First-principles data

crystal, space group, theory, result
HfSSe, Cm, rev-vdW-DF2, unit-cell volume (24 atoms) 563.6 Å³
orthorhombic NaCu2Ta4O12, "Immm, No. 71", r2SCAN meta-GGA, unit-cell volume (38 atoms) 435.9 Å³